DFT results

formula, symmetry, method, result
Ga2NAs, P3m1, DFT-PBEsol, unit cell volume (4 atoms) 66.52 Å³; volume per atom 16.63 Å³
Sn7Ge5C2, Cm, DFT-PBEsol, unit cell volume 679.8 Å³; number of formula units Z 2
Na3Gd2Ir2O8, P2, DFT (r2SCAN), unit cell volume (15 atoms) 200.4 Å³; volume per atom 13.36 Å³
alpha-MoSi2, -, DFT-PBE, unit cell volume 81.68 Å³; number of formula units Z 2
Zn3TeO6, R3, hybrid DFT (HSE06), "unit cell volume (hexagonal axes, Z = 3) 323.1 Å³; volume per atom 10.77 Å³"
NbSb2, C2/m, DFT-PBEsol, unit cell volume (Z = 4) 266.2 Å³; volume per atom 22.18 Å³
Mg2Al2S3Te2, P-3m1, r²SCAN+D3(BJ), unit cell volume 213.9 Å³; number of atoms in the cell 9
TiBiFe2O6, R3, CHGNet 0.3.0 (machine-learned potential), "unit cell volume (hexagonal axes, Z = 3) 364.1 Å³"